First-principles data

Within DFT-r2SCAN, Zr4NbGa3 in I4/mcm is found to have a cell volume V of 617.9 Å³ and a number of atoms in the cell of 32.

VCu2Au in P63/mmc was studied in DFT-r2SCAN, where its cell volume V (Z = 2) equals 117.4 Å³.

Within PET-OMAD-S (machine-learned potential), PtAgRh3 in R3m is found to have a cell volume V (hexagonal axes) of 215.3 Å³ and a number of atoms in the cell of 15.

Within TPSS, GaAl2BAs4 in P3m1 is found to have a cell volume V (Z = 1) of 167.7 Å³.